Crystal & Space group & Case & Theory & Defect Huang-Rhys factor S & Room-temperature linewidth of the acceptor emission band [eV] \\
\hline
BeSnAsP & Cc, monoclinic & silicon replacing phosphorus & the study of a defect (r2SCAN, along one configuration coordinate) & 3.5 & 0.26 \\